Simulation summary

With RPBE, we obtain for the (110) surface of SrCoN (space group Cmcm) an energy of nitrogen adsorption with the revised Perdew–Burke–Ernzerhof (RPBE) functional of 0.44 eV. With RPBE, we obtain for the (001) surface of W2B (space group I4/mcm) an energy of nitrogen adsorption with the revised Perdew–Burke–Ernzerhof (RPBE) functional of -1.98 eV, an energy of oxygen adsorption with the revised Perdew–Burke–Ernzerhof (RPBE) functional of -1.74 eV and a nitrogen adsorption energy minus oxygen adsorption energy calculated with the RPBE functional of -0.24 eV.